## rhombohedral CdO3Sn
DFT (PBEsol) results
calculated direct band gap: 1.153 eV
experimental value: band gap = 3.07 eV (ilmenite)

## TlInCl2F4 [C2/m]
r²SCAN+D3(BJ)-ATM results
calculated direct band gap: 1.721 eV

## ordered Sc0.75Al0.25N [Pm-3m, No. 221], +3% biaxial strain in the (001) plane
DFT (PBEsol) results
calculated direct band gap: 0.212 eV

## CuScTe2 [R3m]
GW (G0W0@r²SCAN) results
calculated direct band gap: 1.535 eV

## As5Ga6Sb [P-4m2, No. 115], on the lattice of Al6As5Sb
r²SCAN+D3(BJ)-ATM results
calculated direct band gap: 0.635 eV

## FGeSr [R-3m, No. 166]
r2SCAN meta-GGA results
calculated direct band gap: 0.700 eV

## HgPb3Se3Te [R3m]
r²SCAN+SOC results
calculated direct band gap: 1.008 eV

## MgCu2F12 (magnesium copper fluoride) [P-4m2, No. 115]
rev-vdW-DF2 results
calculated direct band gap: 0.328 eV